Computed values

CH5PO3N2 (P-1) was studied in r2SCAN+rVV10, where its C11 equals 84.4 GPa, its C12 equals 16.0 GPa, its C13 equals 19.8 GPa, its C22 equals 110 GPa, its C23 equals 11.0 GPa and its C33 equals 40.4 GPa. Within r2SCAN+rVV10, Sr2GeTeSe5 (Cmc2_1) is found to have a DOS at the Fermi level (SOC included) of 0.11 per eV per atom. Within DFT-r2SCAN, Sr2Zn3Ga (Cm) is found to have an ε″ (interband, 0.5 eV) of 56, an ε″ (interband, 0.75 eV) of 49, an ε″ (interband, 1 eV) of 40, an ε″ (interband, 1.25 eV) of 24, an ε″ (interband, 1.5 eV) of 22 and an ε″ (interband, 2 eV) of 22. Within r2SCAN shifted to the HSE06 gap, CrCu2BaS4 (I222) is found to have a calculated onset–gap separation (E_onset − E_gap) of 0.11 eV, an E_onset (direct absorption, α = 10/μm) of 1.78 eV, an optical absorption coefficient for vertical transitions at a wavelength of 589 nm of 21 per μm and a photovoltaic efficiency limit of a 0.5 μm film from direct optical transitions of 29.3 %. Within M11, Pb2TlLiO6 (R3) is found to have a calculated width of the largest electronic gap close to E_F of 5.766 eV and a calculated ε(lowest unoccupied) − ε(highest occupied) of 5.766 eV. Within r2SCAN+rVV10, GaInAsP (R3m) is found to have a D_calc of 5.02 g/cm^3, a decomposition energy (negative if stable) of 88 meV/atom and a cohesive energy E_c of 3.42 eV/atom. Within DFT-r2SCAN, K2BiNpO6 (Fm-3m) is found to have a ΔH_f of -2.20 eV/atom. Within DFT-r2SCAN, NiMnLaP2 (I-4m2) is found to have an ε″ (interband, 0.5 eV) of 32, an ε″ (interband, 0.75 eV) of 26, an ε″ (interband, 1 eV) of 21, an ε″ (interband, 1.25 eV) of 18, an ε″ (interband, 1.5 eV) of 17 and an ε″ (interband, 2 eV) of 16. Within DFT-r2SCAN, the (101) surface of Mg2HgTe3 (Cc) is found to have an E_surf of 0.30 J/m2. Mn3C (Cmcm) was studied in DFT-r2SCAN, where its ε″ (interband, 0.5 eV) equals 39, its ε″ (interband, 0.75 eV) equals 31, its ε″ (interband, 1 eV) equals 27, its ε″ (interband, 1.25 eV) equals 27, its ε″ (interband, 1.5 eV) equals 25 and its ε″ (interband, 2 eV) equals 22. Within DFT-r2SCAN, La15Ge9O (P6_3mc) is found to have a ΔH_f of -1.03 eV/atom. Within SevenNet-l3i5 (machine-learned potential), Fe-site Co in ZnFeY2C (P4/mmm) (site fraction 1/6) is found to have a substitution energy E_sub of -0.33 eV. Within DFT-r2SCAN, a (100)-oriented surface of Cu2RuTa (I4/mmm) (film thickness 7.3 Å) is found to have a ⟨d_NN⟩ of 2.492 Å, a slab thickness between the outermost nuclei of 5.371 Å and a minimum interatomic distance of 2.432 Å. Within HLE17, HgPb3STe3 (R3m) is found to have a calculated E_gap of 0.59 eV. omega-WB2 (600 K) was studied in DFT-r2SCAN, where its cubic anharmonic force as a percentage of the harmonic force at classical thermal displacements equals 18, its percentage share of four-phonon interactions in the scattering of heat-conducting phonons equals 6 and its percentage contribution of tunneling to thermal conductivity equals 1. half-Heusler NiErSb (biaxially strained by +2% in the (110) plane) was studied in DFT-PBEsol, where its net magnetization equals 0.95 Bohr magnetons per atom.